According to r²SCAN, LiNi9O10 [#2] has a total magnetic moment of 1.0 μB/formula unit.
At the r²SCAN level, CrOCl [#59] shows a total magnetic moment of 3.0 μB/formula unit.
At the SOGGA11 level, CrFe5Pt [#160] (remark: another spin order may be lower) shows a total spin moment per formula unit of 8.38 μB.
At the GGA-PBE level, HfOs2 [#227] shows a total spin moment of 0.00 μB per formula unit.
According to r²SCAN, TaOsSi [#62] has a net magnetic moment of 0.00 μB per formula unit.
According to r²SCAN+rVV10, Sc5Sb4S [I4/mmm] has a total magnetic moment per formula unit of 0.00 μB.
According to r²SCAN+rVV10, stannite-type Cu2ZnSnSe4 has a magnetic moment of 0.00 μB/formula unit.
At the r²SCAN level, GdSnN [#129] (remark: another spin order may be lower) shows a net moment m per formula unit of 6.54 μ_B.
According to GGA-PBEsol, rock-salt ScSb [Fm-3m] has a total magnetic moment per formula unit of 0.00 μB.
At the HSE level, TGG (Tb3Ga5O12) (remark: another spin order may be lower) shows a magnetic moment of 18.0 μB/formula unit.
At the HSE level, NbSiO3N [#46] shows a net moment of 0.00 μB/formula unit.
According to LDA, NbTe [#225] has a total spin moment of 0.00 μB per formula unit.